First-principles data

compound	space group	case	theory	remark	result
C10H18Cl2CoN6	P-1	-	HSE	-	calculated band gap 3.9 eV
rubidium cadmium iron fluoride Rb3CdFe2F9	C2	-	r2SCAN+U	-	nearest neighbours (Fe–F) 2.01 Å; nearest neighbours (Cd–F) 2.20 Å; nearest neighbours (Rb–F) 2.96 Å
silver fluoride Ag3F4	I4/mmm	-	r²SCAN	-	calculated band gap 0.0 eV
ordered In0.5Ga0.5N	Pmc21	Ga 2p3/2 core electrons	HSE	-	binding energy from the valence band top 1112.40 eV
krieselite (Al2GeO4F2)	-	free carriers (electrons)	r2SCAN + spin-orbit coupling	-	highest power factor over relaxation time (300 K) 2.8 ×10¹⁰ W/(m K² s); highest power factor over relaxation time (600 K) 7.7 ×10¹⁰ W/(m K² s); highest power factor over relaxation time (900 K) 14 ×10¹⁰ W/(m K² s)
HfZrCN	Pmma	-	HSE	-	calculated band gap 0.0 eV
Na4Cd3(CO3)4(OH)2	P21/c	-	r2SCAN+rVV10 shifted to the HSE06 gap	-	onset of direct absorption at 1 per μm 5.72 eV; calculated onset above band gap 0.91 eV; onset of direct absorption at 10 per μm 6.64 eV; direct absorption at 589 nm 0.00 per μm; efficiency of an ideal solar cell 0.5 μm thick by direct absorption 0.0 %
Ca6GeO8	Fm-3m	-	HSE	-	calculated band gap 4.4 eV
superfluorous phase B (Mg10Si3O14F4)	-	-	r²SCAN	-	mean electron effective mass 0.43 m_e
ordered Mg0.2Zn0.8S	P3m1	-	r²SCAN	-	distance to the next valence band 0.00 eV
Na3NO4	Pbca	-	r2SCAN shifted to the HSE06 gap	-	onset of direct absorption at 1 per μm 6.81 eV; calculated onset above band gap 0.90 eV; onset of direct absorption at 10 per μm 7.33 eV; direct absorption at 589 nm 0.00 per μm; efficiency of an ideal solar cell 0.5 μm thick by direct absorption 0.0 %
HfNb2Si3Ge3	C2	-	SOGGA11	-	formation energy -0.5 eV/atom
Hf3FeCo8 intermetallic	R3m	-	r²SCAN	-	electrons per atom (filled shells, Hf 5d) 3.3; band centre from the Fermi level (filled shells, Hf 5d) -2.85 eV; electrons per atom (filled shells, Fe 3d) 6.6; band centre from the Fermi level (filled shells, Fe 3d) -3.29 eV; electrons per atom (filled shells, Co 3d) 7.8; band centre from the Fermi level (filled shells, Co 3d) -2.65 eV
I4/mmm Ba2ZnN2(001) on C2/m Ga2O3(100)	-	-	r2SCAN+rVV10 with HSE06 band edges	-	valence offset (film less substrate) 3.62 eV; conduction offset (film less substrate) 0.638 eV
Sr2ZnBi2	Cmc21	-	r2SCAN+rVV10	-	shear modulus 19.0 GPa; Young's modulus 48.0 GPa; Poisson ratio 0.26; density 6.57 g/cm³; hydrostatic bulk modulus 30.8 GPa; universal anisotropy index 1.4
strontium calcium oxide Sr5CaO6	C2/m	-	r²SCAN	-	calculated band gap 3.8 eV
ZrSe2IBr	P-1	-	r2SCAN+rVV10	-	mean Bader charge (Zr) 1.99 e; mean Bader charge (Se) -0.42 e; mean Bader charge (I) -0.52 e; mean Bader charge (Br) -0.62 e
ErNiGa2	Cmcm	-	r²SCAN	-	unscreened plasma energy of free electrons 4.08 eV; least unscreened plasma energy over polarisations 3.31 eV; lowest plasmon 14.66 eV; plasmonic quality −ε1/ε2 at 633 nm 0.16; sunlight absorbed by an opaque piece 44 %; daylight through a 10 nm film 25 %
potassium thallium vanadium bromide KTlV2Br8	R-3	-	r2SCAN+U+rVV10	-	energy above hull 91 meV/atom; density 4.02 g/cm³; formation energy with spin-orbit coupling -1.085 eV/atom
Hg2Zn2Se3Te	Cm	-	HSEsol	-	mean electron effective mass 0.06 m_e
C10H5F4MnO2	P-1	-	r2SCAN + spin-orbit coupling	-	valence spin splitting 0.00 meV; valence spin splitting coefficient α 0.00 eV Å; conduction spin splitting 0.00 meV; conduction spin splitting coefficient α 0.00 eV Å
BaRu(BO3)2	R-3	-	r²SCAN	has imaginary modes	most imaginary phonon frequency -229 cm-1; highest phonon frequency 1341 cm-1; highest longitudinal phonon frequency at gamma 1341 cm-1
MgScPtCu	F-43m	-	M06-SX	-	density of states within about 0.2 eV of the Fermi level 0.438 states/eV per atom; mean Fermi velocity 7.838 10⁵ m/s
LiCaGa4 intermetallic	P-6m2	-	r²SCAN	-	field gradient Vzz (Li) 0.01 ×10²¹ V/m²; field gradient Vzz (Ca) 0.59 ×10²¹ V/m²; field gradient's asymmetry (Ca) 0.00; quadrupole coupling size (Ca) 0.579 MHz; highest NQR line (Ca) 0.124 MHz
a-Si4N2O5	-	Hf_Si	HSE	this method missed its lab check in oxides; a learned potential made the glass; HSE06 spreads holes too much in silica	standard deviation over sites of the vertical level above valence band (charge -1 to 0) 1.31 eV
Ca3BiClBr2	P4/mmm	-	SevenNet-0+D3(BJ) (machine-learned potential)	-	elastic constant C44 6.50 GPa; Poisson's ratio (Hill average) 0.330; longitudinal speed of sound in a polycrystal 3.709 km/s; transverse speed of sound in a polycrystal 1.868 km/s; elastic Debye temperature 196.4 K
VF4	Pbam	-	HSE	-	calculated band gap 4.0 eV
ordered Mg0.2Cd0.8Se	R3m	-	GW (G₀W₀@r2SCAN)	-	calculated least direct gap 2.04 eV; quasiparticle weight at valence top 0.77; quasiparticle weight at conduction bottom 0.81; calculated band gap with spin-orbit coupling 1.93 eV; calculated least direct gap with spin-orbit coupling 1.93 eV
scandium germanide ScGe	Cmcm	shear strain of +1.5% between the [001] and [100] directions	GGA-PBEsol	without LO-TO splitting	highest zone-center phonon frequency 272 cm-1
Zr3Ru2	P4/mmm	-	r²SCAN	-	states at the Fermi level per eV per atom of its element (Zr 4d) 0.38; states at the Fermi level per eV per atom of its element (Ru 4d) 0.20
Dy2O3	Ia-3	B on Dy's site, site 8a at 0 0 0, in the growth that favours it most	r2SCAN with HSE06 band edges	-	formation energy with Fermi level at valence band top (charge -2) 13.77 eV
La2Ag3ZnGa4 intermetallic	P-4m2	-	r²SCAN	-	interband ε2 (0.5 eV) 53; interband ε2 (0.75 eV) 41; interband ε2 (1 eV) 27; interband ε2 (1.25 eV) 22; interband ε2 (1.5 eV) 20; interband ε2 (2 eV) 16